PBEsol+DMFT at 600 K with a fixed double counting predicts that FeNiSb4 (space group P2/m) has a percentage of magnetic-ion-derived states at the poorer edge of the DMFT gap Eg, reported as 0 if Eg is zero or set by a wide band of 0.00 %.
PBEsol+DMFT at 600 K with a fixed double counting predicts that MnP-type palladium monosilicide has a percentage of magnetic-ion-derived states at the poorer edge of the DMFT gap Eg, reported as 0 if Eg is zero or set by a wide band of 0.00 %.